DFT results

[PBEsol] Rh-Cu-Al compound RhCu₅Al₂ (R3̄m, #166): volume of the conventional unit cell (hexagonal axes) = 297.4 Å³, number of atoms in the cell = 24
[BLYP+D3] Au₂CdSiS₂Se₂ (Fmm2, #42): volume of the conventional unit cell = 763.4 Å³, number of formula units Z = 4
[HSE06] TlGe₃SbTe₅ (R3m, #160): volume of the conventional unit cell (hexagonal axes) = 895.8 Å³, number of formula units Z = 3
[HSE06] Mo₅B₂P (I4/mcm, #140): volume of the conventional unit cell = 389.3 Å³, number of atoms in the cell = 32
[HSE06] BeBPS (Pmm2, #25): volume of the conventional unit cell = 52.16 Å³, number of formula units Z = 1
[r2SCAN+U] BaFe₂O₄ (barium iron oxide) (P2₁, #4): volume of the conventional unit cell = 242.1 Å³, number of atoms in the cell = 14
[PBEsol] Zn₄GaAlO₇ (zinc gallium aluminum oxide) (P6₃/mmc, #194): volume of the conventional unit cell (26 atoms) = 284.6 Å³
[r²SCAN] AgAsSe2 (R-3m): volume of the conventional unit cell (hexagonal axes) = 257.4 Å³, number of atoms in the cell = 12
[r²SCAN] NaHgP (sodium mercury phosphide) (P6₃/mmc, #194): volume of the conventional unit cell = 138.0 Å³, number of atoms in the cell = 6
[PBEsol] WTi₂C₂Si (P6₃/mmc, #194): volume of the conventional unit cell = 141.2 Å³, number of formula units Z = 2, volume per atom = 11.76 Å³
[SevenNet-l3i5+D3(BJ) (machine-learned potential)] GaAl₂Sb₃ (gallium aluminum antimonide) (Imm2, #44): volume of the conventional unit cell (Z = 2) = 345.3 Å³
[HSE06] ZrPtGe (zirconium platinum germanide) (Pnma, #62): volume of the conventional unit cell (12 atoms) = 203.9 Å³
[LDA] GeSnC₂ (P6̄m2, #187): volume of the conventional unit cell = 65.11 Å³, number of formula units Z = 1
[WC] MgHgTeSe (Pmm2, #25): volume of the conventional unit cell = 122.5 Å³, number of formula units Z = 1
[r2SCAN+rVV10] LiNb₂Se₄ (lithium niobium selenide) (P3̄m1, #164): volume of the conventional unit cell = 137.9 Å³, number of formula units Z = 1
[PBEsol] TiIn (Pmma): volume of the conventional unit cell = 74.49 Å³, number of atoms in the cell = 4
[r²SCAN] Ru-Pd-Pt compound Ru₂PdPt₉ (P4/mmm, #123): volume of the conventional unit cell = 181.3 Å³, number of atoms in the cell = 12
[PBEsol] AuNa₂AsS₄ (Pmn2₁, #31): volume of the conventional unit cell (16 atoms) = 366.6 Å³
[r2SCAN+D3(BJ)] B1 LaS: volume of the conventional unit cell (8 atoms) = 200.6 Å³
[PBE] C15 ZrZn2 (Fd-3m): volume of the conventional unit cell = 405.1 Å³, number of atoms in the cell = 24
[vdW-DF] CaLaGaSi (calcium lanthanum gallium silicide) (Amm2, #38): volume of the conventional unit cell (Z = 2) = 217.0 Å³
[LDA] In2BPSb2 (I-4m2): volume of the conventional unit cell = 299.0 Å³, number of formula units Z = 2
[PET-OMAD-S (machine-learned potential)] Heusler LiIrGa₂: volume of the conventional unit cell = 217.3 Å³, number of atoms in the cell = 16
[rev-vdW-DF2] MnGeO₂ (P4/nmm, #129): volume of the conventional unit cell (Z = 2) = 113.9 Å³, volume per atom = 14.24 Å³
[r²SCAN] Cu-Au-Hg compound CuAu₂Hg₂ (I4/mmm, #139): volume of the conventional unit cell = 191.3 Å³, number of formula units Z = 2
[MACE-MPA-0 (machine-learned potential)] SnSiGe₂ (R3m, #160): volume of the conventional unit cell (hexagonal axes) = 303.2 Å³, number of formula units Z = 3
[PBE] fluorite PbF₂: volume of the conventional unit cell (12 atoms) = 218.5 Å³
[HSE06] Pt-Ag compound Pt₅Ag (P4/mmm, #123): volume of the conventional unit cell = 92.91 Å³, number of atoms in the cell = 6
[r²SCAN] TiReO₄ (titanium rhenium oxide) (Cmmm, #65): volume of the conventional unit cell (24 atoms) = 257.8 Å³
[r2SCAN+rVV10] BaPb₃O₄ (barium lead oxide) (I4mm, #107) (remark: doubtful: it relaxed to a cell whose proportions differ from the given one's by over 8%): volume of the conventional unit cell (Z = 2) = 318.6 Å³
[HSE06+D3] BiSBr (P21/m): volume of the conventional unit cell = 191.7 Å³, number of formula units Z = 2, volume per atom = 31.96 Å³
[MACE-MPA-0 (machine-learned potential)] Y₃AuZn₂AlGa₂ (Amm2, #38): volume of the conventional unit cell (Z = 2) = 370.7 Å³